HSEsol predicts that FeS (space group Fm-3m) (remark: not the ground state) has a total spin moment of 4.00 μB per formula unit. vdW-DF-cx predicts that Nd3Te4 (space group I-43d) (remark: 4f moments left out) has a total spin moment of 0.00 μB per formula unit. DFT-r2SCAN gives AcAgAlNbO6 (space group R3) a total spin moment of 0.00 μB per formula unit. PBE+U gives Ba2LaMnO5 (space group P2_1) (remark: another spin order may be lower) a total spin moment of 4.00 μB per formula unit. r²SCAN+rVV10 predicts that Cs3H3Pt (space group P4/mmm) has a total spin moment of 0.00 μB per formula unit. vdW-DF-C09 gives Ag2MnF6 (space group C2/m) a total spin moment of 3.00 μB per formula unit. DFT-r2SCAN predicts that CrCu3 (space group Pmmn) has a total spin moment of 0.00 μB per formula unit. DFT-HSE06 predicts that CrS4Se2V2 (space group P3m1) (remark: another spin order may be lower) has a total spin moment of 2.00 μB per formula unit. r²SCAN+rVV10 predicts that GeOZr3 (space group Cmcm) has a total spin moment of 0.00 μB per formula unit. BEEF-vdW gives Co10MoSi8W (space group I4/mmm) (remark: another spin order may be lower) a total spin moment of 5.21 μB per formula unit. DFT-r2SCAN predicts that PtAuInBi (space group P21/m) has a total spin moment of 0.00 μB per formula unit. r²SCAN+D4 predicts that BBr3P4S3 (space group P2_1/m) has a total spin moment of 0.00 μB per formula unit.